formula  symmetry  functional  result
La4Hf3O12  R-3  DFT (r2SCAN)  unit cell volume (hexagonal axes) 779.2 Å³; number of atoms in the cell 57
LaNiRuGe2  F222, no. 22  DFT-PBEsol  unit cell volume 352.0 Å³; number of atoms in the cell 20
Rb2KTcO4  I-4, no. 82  SevenNet-l3i5 (machine-learned potential)  unit cell volume 342.3 Å³; number of formula units Z 2
YNiIr2Si2  Imma  DFT (r2SCAN)  unit-cell volume (24 atoms) 363.1 Å³
Cs2KZrOF5  I4mm, no. 107  SevenNet-l3i5 (machine-learned potential)  cell volume 425.3 Å³; number of formula units Z 2; volume per atom 21.27 Å³
Cr5Mn  Cmmm, no. 65  SevenNet-l3i5 (machine-learned potential)  conventional cell volume 137.3 Å³; number of atoms in the cell 12
CsKRb2Mg4Bi4  I4mm, no. 107  PET-OMat-S (machine-learned potential)  unit cell volume 898.2 Å³; number of atoms in the cell 24
Tl2I3Br  P21/m  r²SCAN+rVV10  conventional cell volume 454.1 Å³; number of formula units Z 2; volume per atom 37.84 Å³
CO2  Pbcn, no. 60  r²SCAN+D3(BJ)-ATM  conventional cell volume 172.6 Å³; number of atoms in the cell 12
Na4BN2Cl  P4/mmm, no. 123  PET-MAD-S 1.6 (machine-learned potential)  conventional cell volume (8 atoms) 207.2 Å³
AgInPCl  P3m1, no. 156  revPBE  volume of the conventional unit cell 114.4 Å³; number of formula units Z 1; volume per atom 28.61 Å³
Mg2NbB6  P6/mmm, no. 191  DFT (r2SCAN)  unit cell volume (Z = 1) 83.70 Å³
SnSi4Ge4C  Cm, no. 8  PET-OMAD-S (machine-learned potential)  unit cell volume (Z = 2) 389.9 Å³
K2CuTaSe4  Fddd, no. 70  r²SCANh  volume of the conventional unit cell 1895 Å³; number of formula units Z 8
BiMnMoO6  C2, no. 5  PBE+U  cell volume V (Z = 4) 498.6 Å³; volume per atom 13.85 Å³
Pt3PdSi4  Pm  SevenNet-0 (machine-learned potential)  unit cell volume (Z = 1) 122.8 Å³; volume per atom 15.34 Å³